Computed values

Task: estimate the rVV10 result for C4H20B4Cl2N2O6 [P-1] (P = 1 GPa) (remark: doubtful).
Answer: mh* (harmonic average over directions) 5.732 m0

Task: estimate the r²SCAN result for calcite-type FeBO3 [R-3c] (-2% uniaxial strain along [0001]).
Answer: mh* (harmonic average over directions) 1.055 m0, largest single-site spin moment (m_max) 4.105 μ_B, elastic strain energy 2.459 meV atom⁻¹ and uniaxial stress (+ tensile, − compressive) -4.208 GPa
Experiment gives unstrained FeBO3 (R-3c) an ordered moment of 4.7 μB (for Fe, 77 K).

Task: estimate the r²SCAN result for a two-dimensional structure of Sn2S3Se.
Answer: mh* (harmonic average over directions) 0.364 m0

Q: What does r²SCAN give for KCNS [Pbcm] (remark: doubtful)?
A: The mh* (harmonic average over directions) is 1.481 m0.

Task: estimate the LDA result for wurtzite copper hydride (ε_biax = +1.2% in the (0001) plane).
Answer: mh* (harmonic average over directions) 0.429 m0, elastic strain energy 0.941 meV atom⁻¹ and avg. in-plane stress (+ = tension) 1.809 GPa

Task: estimate the HSE06+D3(BJ) result for Sn4TeS7 [P3m1] ((0001)-plane biaxial strain: +3%, cell clamped out of plane) (remark: doubtful).
Answer: mh* (harmonic average over directions) 0.578 m0

Q: What does rVV10 give for AgCrO3F [C2/m] (remark: doubtful)?
A: The mh* (harmonic average over directions) is 2.605 m0.

Task: estimate the GGA-PBEsol result for Cd2GeSe4 [I-42m] (remark: doubtful).
Answer: mh* (harmonic average over directions) 0.301 m0

Task: estimate the r²SCAN+D3(BJ)-ATM result for CsLuO2 [P63/mmc].
Answer: mh* (harmonic average over directions) 1.230 m0

Task: estimate the GGA-PBEsol result for Mg2CdHgZnS5 [Cm] (remark: doubtful).
Answer: mh* (harmonic average over directions) 0.449 m0

Task: estimate the BLYP+D3(BJ) result for Zn5S4Te [I-4].
Answer: mh* (harmonic average over directions) 0.370 m0

Q: What does r²SCAN give for Zn6S3SeTe2 [P3m1]?
A: The mh* (harmonic average over directions) is 0.319 m0.

Q: What does GGA-PBEsol give for Zn2CdPb4STe6 [Cm] (with the lattice vectors of Zn2CdHg4STe6)?
A: The mh* (harmonic average over directions) is 0.579 m0.

Q: What does r²SCAN give for Ag2MgC2O6 [R-3] (with the lattice vectors of Na2MgC2O6) (remark: doubtful)?
A: The mh* (harmonic average over directions) is 3.251 m0.

Task: estimate the r²SCAN+D3(BJ) result for C10H10Br4N2Pt [C2/m] (remark: doubtful).
Answer: mh* (harmonic average over directions) 3.146 m0